compound & symmetry & method & result \\
\hline
KY2CuS4 & Cmcm, #63 & PET-OMAD-S (machine-learned potential) & cell volume V 702.6 Å³; number of formula units Z 4 \\
Ga2Al4P3As3 & P3m1, #156 & GAM & unit cell volume 267.7 Å³; number of formula units Z 1 \\